Calculated properties

PBEsol gives LiF in Fm-3m (+3% uniaxial strain along [001]) a minimum optical phonon frequency ω_min at the Γ point (imaginary modes negative) of 224.9 1/cm.
r2SCAN gives MoP in P-6m2 (+3% biaxial strain in the (10-10) plane) a minimum optical phonon frequency ω_min at the Γ point (imaginary modes negative) of 362.0 1/cm.
PET-OMat-S (machine-learned potential) predicts that BeCdSSe in P3m1, No. 156 has a minimum optical phonon frequency ω_min at the Γ point (imaginary modes negative) of 78.14 1/cm.
MACE-MPA-0 (machine-learned potential) gives CuIr in P4/mmm, No. 123 a minimum optical phonon frequency ω_min at the Γ point (imaginary modes negative) of 143.6 1/cm.